Computed values

HfWCN (P3m1, no. 156) by PBE → unit cell volume (4 atoms) 45.29 Å³